Calculations on monoclinic Sc₆Ge₂PS₃ [C2/m, No. 12] with r²SCAN yield a L* (CIELAB colour) of 70, a CIELAB a* of 0.00, a b* coordinate in CIELAB colour space of 5 and a CIELAB chroma of 5.

With r²SCAN, we obtain for orthorhombic hafnium titanium nickel germanide Hf₂TiNi₄Ge₄ [Immm, No. 71] a L* (CIELAB colour) of 76, a CIELAB a* of 2, a b* coordinate in CIELAB colour space of 5 and a CIELAB chroma of 5.

With r²SCAN, we obtain for cubic magnesium iron phosphide MgFe₄P₁₂ [Im3̄, No. 204] a L* (CIELAB colour) of 72, a CIELAB a* of 0.00, a b* coordinate in CIELAB colour space of -4 and a CIELAB chroma of 4.

With r²SCAN, we obtain for tetragonal Rh-Zn-Ga compound Rh₄Zn₃Ga [P4/mmm, No. 123] a L* (CIELAB colour) of 75, a CIELAB a* of -2, a b* coordinate in CIELAB colour space of -2 and a CIELAB chroma of 3.

With r²SCAN, we obtain for Li4ZnAl3 [P-4m2] a L* (CIELAB colour) of 78, a CIELAB a* of -2, a b* coordinate in CIELAB colour space of -7 and a CIELAB chroma of 8.

With r²SCAN, we obtain for SrYCu2 [P4/mmm] a L* (CIELAB colour) of 69, a CIELAB a* of 0.00, a b* coordinate in CIELAB colour space of 3 and a CIELAB chroma of 3.

Calculations on orthorhombic Y-Zn-Al compound YZnAl₂ [Cmcm, No. 63] with r²SCAN yield a L* (CIELAB colour) of 81, a CIELAB a* of 0.00, a b* coordinate in CIELAB colour space of -1 and a CIELAB chroma of 1.

With r²SCAN, we obtain for tetragonal Hf-In-Al compound Hf₂InAl [P4/mmm, No. 123] a L* (CIELAB colour) of 75, a CIELAB a* of -2, a b* coordinate in CIELAB colour space of 4 and a CIELAB chroma of 4.

Calculations on tetragonal barium thallium antimonide BaTl₂Sb [P4mm, No. 99] with r2SCAN+rVV10 yield a L* (CIELAB colour) of 76, a CIELAB a* of 4, a b* coordinate in CIELAB colour space of -8 and a CIELAB chroma of 8.

Calculations on monoclinic lanthanum ruthenium germanide La₂Ru₂Ge [C2/c, No. 15] with r²SCAN yield a L* (CIELAB colour) of 80, a CIELAB a* of 0.00, a b* coordinate in CIELAB colour space of 1 and a CIELAB chroma of 1.

Calculations on tetragonal Ba-Pd-Ag-Sn compound Ba₂PdAg₃Sn₄ [P4̄m2, No. 115] with r²SCAN yield a L* (CIELAB colour) of 75, a CIELAB a* of 13, a b* coordinate in CIELAB colour space of 8 and a CIELAB chroma of 16.

With r²SCAN, we obtain for hexagonal Mg-Cu-Zn compound Mg₆Cu₆Zn [P6/mmm, No. 191] a L* (CIELAB colour) of 92, a CIELAB a* of -1, a b* coordinate in CIELAB colour space of 1 and a CIELAB chroma of 1.

With r²SCAN, we obtain for Y3Mg2Pd3In [Amm2] a L* (CIELAB colour) of 78, a CIELAB a* of -1, a b* coordinate in CIELAB colour space of 6 and a CIELAB chroma of 6.

Calculations on tetragonal Hf-Cu compound Hf₃Cu₄ [I4/mmm, No. 139] with r²SCAN yield a L* (CIELAB colour) of 77, a CIELAB a* of 1, a b* coordinate in CIELAB colour space of -3 and a CIELAB chroma of 3.

With r²SCAN, we obtain for tetragonal La-Pt-Au-Ga compound La₂PtAu₃Ga₄ [P4̄m2, No. 115] a L* (CIELAB colour) of 81, a CIELAB a* of -4, a b* coordinate in CIELAB colour space of 12 and a CIELAB chroma of 12.

Calculations on hexagonal yttrium hafnium nickel phosphide YHfNi₂P₂ [P6₃/mmc, No. 194] with r²SCAN yield a L* (CIELAB colour) of 67, a CIELAB a* of 13, a b* coordinate in CIELAB colour space of 1 and a CIELAB chroma of 13.

With r²SCAN, we obtain for Sc4RuIr2 [R-3m] a L* (CIELAB colour) of 72, a CIELAB a* of 5, a b* coordinate in CIELAB colour space of 4 and a CIELAB chroma of 7.

With r²SCAN, we obtain for orthorhombic Ag-Au-Zn compound AgAuZn₃ [Pnma, No. 62] a L* (CIELAB colour) of 89, a CIELAB a* of 2, a b* coordinate in CIELAB colour space of 4 and a CIELAB chroma of 4.

Calculations on cubic magnesium iridium antimonide Mg₄Ir₇Sb₆ [Im3̄m, No. 229] with r²SCAN yield a L* (CIELAB colour) of 75, a CIELAB a* of 2, a b* coordinate in CIELAB colour space of 1 and a CIELAB chroma of 2.

With r²SCAN, we obtain for rhombohedral Mg-Cu-Ga compound MgCuGa₂ [R3m, No. 160] a L* (CIELAB colour) of 86, a CIELAB a* of -1, a b* coordinate in CIELAB colour space of 4 and a CIELAB chroma of 4.

With r²SCAN, we obtain for Ni6RhZn [Fmmm] a L* (CIELAB colour) of 85, a CIELAB a* of 1, a b* coordinate in CIELAB colour space of 2 and a CIELAB chroma of 2.

Calculations on tetragonal Y-Ru-Pt compound Y₅Ru₄Pt [P4/mmm, No. 123] with r²SCAN yield a L* (CIELAB colour) of 74, a CIELAB a* of 4, a b* coordinate in CIELAB colour space of 10 and a CIELAB chroma of 11.

Calculations on monoclinic yttrium silver copper telluride YAgCuTe₃ [P2₁/m, No. 11] with r2SCAN+rVV10 yield a L* (CIELAB colour) of 63, a CIELAB a* of 1, a b* coordinate in CIELAB colour space of -4 and a CIELAB chroma of 4.

With r²SCAN, we obtain for MgVFe4 [F-43m] a L* (CIELAB colour) of 80, a CIELAB a* of 3, a b* coordinate in CIELAB colour space of -1 and a CIELAB chroma of 3.